First-principles data

compound & space group & method & result \\
\hline
zinc-blende ZnS & F-43m & SevenNet-0 (machine-learned potential) & unit cell volume 162.0 Å³; number of atoms in the cell 8 \\
BiNi$_{2}$SnO$_{6}$ & R3 & r²SCAN & volume of the unit cell (hexagonal axes, 30 atoms) 347.7 Å³ \\
AuCd & I2$_{1}$3 & r²SCAN & conventional cell volume (16 atoms) 302.2 Å³ \\
chalcopyrite AgAlSe2 & I-42d & WC & cell volume V 386.2 Å³; number of atoms in the cell 16 \\
V2Ag2C & R-3m & r2SCAN+D3(BJ)-ATM & cell volume V (hexagonal axes, 15 atoms) 200.6 Å³ \\
LiCu$_{2}$P & Cmcm & r²SCAN & unit cell volume (Z = 4) 220.5 Å³ \\
Cs$_{2}$FeO$_{4}$ & Pnma & r2SCAN+U & volume of the conventional unit cell (Z = 4) 587.7 Å³ \\
MnSnSb$_{2}$O$_{8}$ & C2/m & PET-OMat-S (machine-learned potential) & unit-cell volume 357.1 Å³; number of formula units Z 2 \\
ScTi2Sb & Cmcm & r2SCAN+rVV10 & unit cell volume (Z = 4) 320.2 Å³ \\
FeNi & R$\bar{3}$m & GGA-PBEsol & unit cell volume (hexagonal axes, 6 atoms) 65.06 Å³ \\
V$_{4}$In$_{2}$O$_{9}$ & C2/m & PBE+U & unit cell volume (60 atoms) 830.4 Å³ \\
Ba$_{2}$TiTaO$_{6}$ & Fm$\bar{3}$m & r2SCAN+rVV10 & volume of the unit cell 526.6 Å³; number of atoms in the cell 40 \\
Ta$_{2}$Te$_{3}$ & P6$_{3}$/mmc & r2SCAN+rVV10 & unit-cell volume (10 atoms) 246.8 Å³ \\
Ca$_{2}$TiNbO$_{6}$ & P2$_{1}$/m & r2SCAN+U & unit cell volume (20 atoms) 237.8 Å³ \\
HgIBr & Pnma & r2SCAN+D4 & unit cell volume (12 atoms) 438.2 Å³ \\
BaAl$_{2}$Br$_{8}$ & P2/c & r2SCAN+rVV10 & conventional cell volume 765.2 Å³; number of formula units Z 2 \\
Li2PtGa & F-43m & SevenNet-0 (machine-learned potential) & unit cell volume (16 atoms) 225.5 Å³; volume per atom 14.09 Å³ \\
Pd$_{2}$AuCu$_{3}$Sn$_{6}$ & R3 & r²SCAN & conventional cell volume (hexagonal axes, 36 atoms) 714.7 Å³ \\
Ta$_{4}$AuSiC$_{2}$ & P$\bar{6}$m2 & GGA-PBEsol & volume of the conventional unit cell 112.3 Å³; number of formula units Z 1 \\
K$_{2}$MoS$_{3}$ & P321 & r²SCAN & volume of the conventional unit cell (18 atoms) 492.3 Å³ \\
PdNiSn & P$\bar{6}$2m & r²SCAN & cell volume V (Z = 3) 140.8 Å³ \\
RbBaSnNbO$_{6}$ & P6$_{3}$mc & r²SCAN & cell volume (20 atoms) 300.6 Å³; volume per atom 15.03 Å³ \\
Li4SiGeO6 & Cm & GGA-PBEsol & volume of the unit cell 245.3 Å³; number of atoms in the cell 24 \\
Ag$_{7}$In$_{2}$Ga$_{2}$ & C2/m & r²SCAN & cell volume 412.3 Å³; number of atoms in the cell 22 \\
Pb$_{2}$BiNbO$_{6}$ & P4/mmm & GGA-PBEsol & unit cell volume (10 atoms) 149.0 Å³ \\
Y$_{2}$ZnGe$_{3}$ & Pnma & r²SCAN & unit cell volume 502.6 Å³; number of formula units Z 4; volume per atom 20.94 Å³ \\
Ni5Al6Si4 & I4/mmm & r²SCAN & unit-cell volume (Z = 2) 420.9 Å³; volume per atom 14.03 Å³ \\
Yb$_{3}$AlN & Pm$\bar{3}$m & r²SCAN & unit cell volume 107.3 Å³; number of atoms in the cell 5 \\
RuAgCo$_{2}$Al$_{4}$ & I4/mmm & HSE & unit cell volume (16 atoms) 203.9 Å³ \\
Fr$_{2}$Rb$_{6}$TeSe$_{3}$ & Fmm2 & MS0 & volume of the conventional unit cell 2322 Å³; number of formula units Z 4; volume per atom 48.37 Å³ \\
Ta$_{3}$Co$_{2}$Cu & P$\bar{3}$m1 & PET-OMat-S (machine-learned potential) & volume of the unit cell 87.21 Å³; number of formula units Z 1; volume per atom 14.53 Å³ \\
Al$_{4}$As$_{3}$Sb & Cm & GGA-PBEsol & volume of the conventional unit cell (16 atoms) 390.7 Å³ \\